DFT results

- F4La2Se (R-3m, rhombohedral): r2SCAN meta-GGA electron Frohlich coupling 4.58, electron polaron binding 200 meV, electron polaron mass 6.0 m_e, hole Frohlich coupling 4.43, hole polaron binding 195 meV, mean longitudinal polar phonon 41 meV